Calculated properties

CuFeC2O6 (R-3) by r2SCAN+rVV10 -> cell volume V (hexagonal axes, 30 atoms) 278.6 Å³
C₂Er₂Te (C2/c) by r2SCAN+rVV10 -> unit-cell volume 384.2 Å³, number of formula units Z 4
BaS₅Sr₄ (I4/mmm) by DFT-PBEsol -> conventional cell volume 554.5 Å³, number of formula units Z 2
Sc₅TiZn₆ (Immm) by DFT-r2SCAN -> unit cell volume 431.1 Å³, number of atoms in the cell 24
CdZn2SnSe2Te2 (Cmm2) by SevenNet-0+D3(BJ) (machine-learned potential) (remark: doubtful: it relaxed to a cell whose proportions differ from the given one's by over 8%) -> conventional cell volume 469.8 Å³, number of atoms in the cell 16, volume per atom 29.36 Å³
Cd₄Se₂SnTe₃ (R3m) by PET-OMAD-S (machine-learned potential) -> conventional cell volume (hexagonal axes, 30 atoms) 771.3 Å³, volume per atom 25.71 Å³
GeNb₂Sc₂Sn (Imma) by PET-OMAD-S (machine-learned potential) -> cell volume 476.2 Å³, number of formula units Z 4
anatase-type ZrO2 (I41/amd) by rigid-ion Morse (force field) -> conventional cell volume 171.0 Å³, number of atoms in the cell 12